[DFT (r2SCAN)] rhombohedral Al10MgO16 [No. 160]: cell volume V (hexagonal axes, Z = 3) = 752.5 Å³, volume per atom = 9.290 Å³
[SevenNet-l3i5 (machine-learned potential)] hexagonal In2Zn2O5 [No. 194]: cell volume V (18 atoms) = 242.5 Å³
[DFT (LDA)] monoclinic ZnCdCaTe2Se [No. 5]: cell volume V (24 atoms) = 753.8 Å³, volume per atom = 31.41 Å³
[r²SCAN+rVV10] Ga4BiAs3 [Amm2]: cell volume V (16 atoms) = 394.1 Å³
[HISS] orthorhombic Pt3Nb [No. 69]: cell volume V = 245.1 Å³, number of atoms in the cell = 16
[hybrid DFT (HSE06)] orthorhombic Al3Ni2CoZr2Hf [No. 38]: cell volume V = 280.3 Å³, number of formula units Z = 2, volume per atom = 15.57 Å³
[DFT (r2SCAN)] 3C-silicon carbide [No. 216]: cell volume V (Z = 4) = 82.61 Å³
[DFT-PBEsol] rhombohedral Ga3ZnCu4 [No. 166]: cell volume V (hexagonal axes, 24 atoms) = 311.3 Å³
[DFT (r2SCAN)] hexagonal Pb2RuTi6 [No. 189]: cell volume V = 166.5 Å³, number of formula units Z = 1
[revPBE] orthorhombic bismuth niobate [No. 52]: cell volume V (24 atoms) = 359.3 Å³
[r²SCAN+rVV10] trigonal Mg2SrP2 [No. 164]: cell volume V = 115.1 Å³, number of atoms in the cell = 5, volume per atom = 23.02 Å³
[DFT (r2SCAN)] trigonal BiCe11O24 [No. 164]: cell volume V = 483.1 Å³, number of formula units Z = 1
[r²SCAN+U] rhombohedral TiSiF6 [No. 148]: cell volume V (hexagonal axes, Z = 3) = 289.4 Å³
[r²SCAN+U] triclinic Sr8Ti7O24 [No. 2]: cell volume V = 952.4 Å³, number of atoms in the cell = 78
[DFT (r2SCAN)] tetragonal Ru2Co3Si10 [No. 139]: cell volume V = 401.7 Å³, number of atoms in the cell = 30
[MACE-MPA-0 (machine-learned potential)] hexagonal Zn3CuNb2 [No. 194]: cell volume V (12 atoms) = 178.8 Å³, volume per atom = 14.90 Å³
[EAM (force field)] CoPtNi2 [I4/mmm]: cell volume V (8 atoms) = 92.70 Å³
[PBE+D3(BJ)] ZnSnO3 [C2/m]: cell volume V = 271.7 Å³, number of atoms in the cell = 20
[DFT (r2SCAN)] α-CsSb [P212121]: cell volume V = 774.9 Å³, number of formula units Z = 8
[DFT (r2SCAN)] monoclinic In2CuSi2N5 [No. 4]: cell volume V = 234.4 Å³, number of atoms in the cell = 20
[EAM (force field)] monoclinic Au3Pt [No. 12]: cell volume V (Z = 2) = 131.4 Å³
[DFT (r2SCAN)] GaN [Cmc21]: cell volume V = 91.48 Å³, number of atoms in the cell = 8
[r²SCAN+D3(BJ)] trigonal Au2SrTe2 [No. 164]: cell volume V = 146.8 Å³, number of formula units Z = 1
[DFT (r2SCAN)] orthorhombic PtCuAsSe2 [No. 36]: cell volume V = 389.4 Å³, number of formula units Z = 4, volume per atom = 19.47 Å³